Au2 In1 Zn1 (P2_1/m) was studied in r²SCAN, where its volume of the conventional unit cell (8 atoms) equals 150.6 Å³.

BaSrTi2O6 (Pmm2) was studied in PBEsol, where its unit cell volume (10 atoms) equals 122.0 Å³ and its volume per atom equals 12.20 Å³.

RbYS2 (R-3m) was studied in WC, where its cell volume (hexagonal axes, 12 atoms) equals 319.2 Å³.

Within r2SCAN+U+rVV10, Cl12 Cu3 Pa1 Rb2 (C2/m) is found to have a unit-cell volume of 1031 Å³ and a number of atoms in the cell of 36.